Compound; Space group; Theory; Remark; Result
Ag4Co3IrTe8; R-3m, no. 166; MACE-MPA-0 (machine-learned potential); -; "unit cell volume (hexagonal axes, Z = 3) 1227 Å³; volume per atom 25.57 Å³"
SrPS4; P-1; HSE06; -; volume of the unit cell (12 atoms) 322.2 Å³
CaCo2Si2; I4/mmm, no. 139; LDA; -; volume of the conventional unit cell (Z = 2) 141.6 Å³
bcc Ni; -; r²SCAN; -; "cell volume V (2 atoms) 21.18 Å³; volume per atom 10.59 Å³"
Ni2MnTe3; P2_1/m, no. 11; r²SCAN; -; "unit cell volume (Z = 2) 280.3 Å³; volume per atom 23.36 Å³"
GaP; -; PBE; -; unit cell volume (8 atoms) 167.3 Å³
CsTi12B6O6N6; P-62m; r2SCAN+rVV10; -; "cell volume 352.2 Å³; number of atoms in the cell 31"
Sc3Ir2Cu; P4/mmm, no. 123; LDA; -; "cell volume V 95.88 Å³; number of atoms in the cell 6"
V3O4; Fd-3m, no. 227; PBE; not the ground state; "unit cell volume (Z = 8) 601.1 Å³; volume per atom 10.73 Å³"
Na2TlPSe4; I-42m, no. 121; HSE06; -; "conventional cell volume 461.8 Å³; number of formula units Z 2; volume per atom 28.86 Å³"
FePd5; P4/mmm, no. 123; PBEsol; -; unit cell volume (Z = 1) 84.79 Å³
Mg5Ag2Zn5; Pm, no. 6; PBE; -; "volume of the conventional unit cell 218.3 Å³; number of formula units Z 1; volume per atom 18.19 Å³"